crystal	symmetry	theory	result
rutile-type WO₂	-	WC	cell volume 66.11 Å³; number of atoms in the cell 6; volume per atom 11.02 Å³
tetragonal Fe₃CoTa₄	#123	DFT-HSE06	cell volume V 118.5 Å³; number of atoms in the cell 8; volume per atom 14.82 Å³